Calculated properties

Pb3SnTe4 (P4/mmm) by vdW-DF => unit cell volume (Z = 1) 301.6 Å³
Ge2ZrSnO6 (R3m) by GGA-PBEsol => volume of the conventional unit cell (hexagonal axes) 419.1 Å³, number of formula units Z 3
ZrTi2Pt3Si3 (P3m1) by PET-OMat-S (machine-learned potential) => unit-cell volume 160.0 Å³, number of formula units Z 1, volume per atom 17.77 Å³
WMoSe4 (C2/m) by rev-vdW-DF2 => conventional cell volume (24 atoms) 493.4 Å³
2H-InAs by DFT-LDA => unit-cell volume (Z = 2) 109.9 Å³, volume per atom 27.48 Å³
Ca3Ga (Fm-3m) by revTPSS => cell volume (Z = 4) 480.6 Å³
Cu4Cd3SnBi4 (P-43m) by GGA-PBEsol => unit cell volume (Z = 1) 269.5 Å³
KAgSnF6 (P312) by BLYP => unit cell volume (9 atoms) 175.5 Å³
h-BN by rev-vdW-DF2 => conventional cell volume 35.98 Å³, number of formula units Z 2
BaLaAu2Sn2 (C2/m) by SevenNet-l3i5 (machine-learned potential) (remark: doubtful: it relaxed to a cell whose proportions differ from the given one's by over 8%) => cell volume 355.9 Å³, number of atoms in the cell 12, volume per atom 29.66 Å³
Cs6AuO2Br (P-6m2) by r²SCAN => unit cell volume 378.2 Å³, number of formula units Z 1, volume per atom 37.82 Å³
YHf2Zr10C8O8 (C2/m) by r²SCAN => conventional cell volume (Z = 2) 807.4 Å³